{"formula": "strontium nickel boride SrNi3B", "sg": "Imma, no. 74", "xc": "r²SCAN", "unit-cell parameter a [Å]": 4.990, "lattice parameter b [Å]": 7.415, "length of lattice vector c [Å]": 7.916, "crystal density [g/cm3]": 6.225, "mean NN distance [Å]": 2.220}
{"formula": "cubic GaSb(110)/tetragonal AgGaS2(101) interface", "xc": "r²SCAN+rVV10", "work of separation [J/m^2]": 0.715, "shortest nearest-neighbour distance across the interface [Å]": 2.37, "interface dipole [eV]": -0.309}
{"formula": "copper zirconium chloride Cu2ZrCl6", "sg": "R-3, no. 148", "xc": "LDA", "V/N [Å3/atom]": 20.5}
{"formula": "La-Ru-Ga compound LaRuGa4", "sg": "Cmcm, no. 63", "xc": "r²SCAN", "intraband plasma frequency [eV]": 3.69, "√⟨v_F²⟩ [×10⁵ m/s]": 4.77, "resistivity–mean free path product (ρλ) [×10⁻¹⁶ Ω m²]": 18.7, "lowest plasma frequency ωp [eV]": 2.46, "largest intraband plasma frequency [eV]": 4.91, "electrical resistivity times electron mean free path (ρ·λ) for transport along the best axis [×10⁻¹⁶ Ω m²]": 10.5}
{"formula": "Ir-Pd-Al compound IrPd3Al4", "sg": "P4/mmm, no. 123", "xc": "r²SCAN", "ε2^inter(3 eV)": 8.0, "ε2^inter(5 eV)": 6.2}
{"formula": "SrAg2SnSeS3", "sg": "P1, no. 1", "xc": "r²SCAN+rVV10", "E_nonpolar − E_polar [meV per atom]": 219}
{"formula": "yttrium silver silicide YAgSi", "sg": "P-6m2, no. 187", "xc": "OFR2", "calculated band gap [eV]": 0.00}
{"formula": "La2OsRhSi4", "sg": "Amm2", "case": "+1% uniaxial strain along [100]", "xc": "PBEsol", "density of states within about 0.2 eV of the Fermi energy [states/eV per atom]": 0.460, "E_strain [meV per atom]": 1.042, "uniaxial stress σ (positive in tension) [GPa]": 1.744}
{"formula": "zinc-blende gallium monoarsenide", "case": "Te_As–Cu_Ga center", "xc": "HSE06", "association energy for (Cu_Ga–Te_As)^0 from Cu_Ga^- + Te_As^+ (> 0 is attractive) [eV]": 0.63, "association energy for (Cu_Ga–Te_As)^- from Cu_Ga^2- + Te_As^+ (> 0 is attractive) [eV]": 0.89}
{"formula": "Ba-Cu-Ga compound Ba2Cu5Ga4", "sg": "Fmmm, no. 69", "xc": "r²SCAN", "E_f [eV/atom]": -0.22}
{"formula": "In0.3125Al0.375Ga0.3125As/InAs0.1875P0.8125 on InP(110)", "xc": "HSE06 with spin–orbit coupling", "conduction band offset ΔEc (positive if lower in In0.3125Al0.375Ga0.3125As) [eV]": -0.107, "valence band offset ΔEv (positive if lower in InAs0.1875P0.8125) [eV]": 0.176, "calculated energy gap of In0.3125Al0.375Ga0.3125As [eV]": 1.11, "calculated energy gap of InAs0.1875P0.8125 [eV]": 1.18}
{"formula": "C14H10O8", "sg": "C2/c, no. 15", "xc": "HSE06", "calculated band gap [eV]": 2.02}